Computed values

Task: estimate the r²SCAN+rVV10 result for a-Ge₀.₃₈As₀.₃₁Te₀.₃₁ (remark: a learned potential made the glass; this method failed its lab check; its conductivities tend to be low).
Answer: Allen–Feldman thermal conductivity κAF at T = 100 K 0.155 W/mK, Allen–Feldman thermal conductivity κAF at T = 150 K 0.165 W/mK, Allen–Feldman thermal conductivity κAF at T = 200 K 0.168 W/mK, Allen–Feldman thermal conductivity κAF at T = 250 K 0.170 W/mK, Allen–Feldman thermal conductivity κAF at T = 400 K 0.172 W/mK and Allen–Feldman thermal conductivity κAF at T = 500 K 0.173 W/mK

Task: estimate the r²SCAN+rVV10 result for a-Hf₀.₈₃Ta₀.₁₇O₂.₀₈₅ (remark: a learned potential made the glass; this method failed its lab check; its conductivities tend to be low).
Answer: Allen–Feldman thermal conductivity κAF at T = 600 K 0.967 W/mK

Q: What does r²SCAN+rVV10 give for a-As₀.₂₈Te₀.₆₅Se₀.₀₇ (remark: a learned potential made the glass; this method failed its lab check; its conductivities tend to be low)?
A: The Allen–Feldman thermal conductivity κAF at T = 600 K is 0.131 W/mK.

Task: estimate the r²SCAN+rVV10 result for a-Ge₀.₂₅As₀.₁Se₀.₆₅ (remark: a learned potential made the glass; this method failed its lab check; its conductivities tend to be low).
Answer: Allen–Feldman thermal conductivity κAF at T = 100 K 0.127 W/mK, Allen–Feldman thermal conductivity κAF at T = 150 K 0.136 W/mK, Allen–Feldman thermal conductivity κAF at T = 200 K 0.141 W/mK, Allen–Feldman thermal conductivity κAF at T = 250 K 0.143 W/mK, Allen–Feldman thermal conductivity κAF at T = 400 K 0.146 W/mK and Allen–Feldman thermal conductivity κAF at T = 500 K 0.146 W/mK

Q: What does r²SCAN+rVV10 give for a-In₀.₅₄Sn₀.₃₁Zr₀.₁₅O₁.₇₃ (remark: a learned potential made the glass; this method failed its lab check; its conductivities tend to be low)?
A: The Allen–Feldman thermal conductivity κAF at T = 600 K is 0.945 W/mK.

Q: What does r²SCAN+rVV10 give for a-Al₀.₆₅Si₀.₁₉La₀.₁₆O₁.₅₉₅ (remark: a learned potential made the glass; this method failed its lab check; its conductivities tend to be low)?
A: The Allen–Feldman thermal conductivity κAF at T = 100 K is 0.429 W/mK, the Allen–Feldman thermal conductivity κAF at T = 150 K is 0.644 W/mK, the Allen–Feldman thermal conductivity κAF at T = 200 K is 0.805 W/mK, the Allen–Feldman thermal conductivity κAF at T = 250 K is 0.923 W/mK, the Allen–Feldman thermal conductivity κAF at T = 400 K is 1.12 W/mK and the Allen–Feldman thermal conductivity κAF at T = 500 K is 1.19 W/mK.

Q: What does r²SCAN+rVV10 give for a-Si₀.₂₄C₀.₅₂N₀.₁₄O₀.₁ (2.413 g/cc) (remark: a learned potential made the glass; this method failed its lab check; its conductivities tend to be low)?
A: The Allen–Feldman thermal conductivity κAF at T = 600 K is 1.47 W/mK.

Q: What does r²SCAN+rVV10 give for an amorphous solid of 43.1% SiO2, 56.9% PbO by moles (remark: a learned potential made the glass; this method failed its lab check; its conductivities tend to be low)?
A: The Allen–Feldman thermal conductivity κAF at T = 100 K is 0.239 W/mK, the Allen–Feldman thermal conductivity κAF at T = 150 K is 0.298 W/mK, the Allen–Feldman thermal conductivity κAF at T = 200 K is 0.340 W/mK, the Allen–Feldman thermal conductivity κAF at T = 250 K is 0.369 W/mK, the Allen–Feldman thermal conductivity κAF at T = 400 K is 0.420 W/mK and the Allen–Feldman thermal conductivity κAF at T = 500 K is 0.438 W/mK.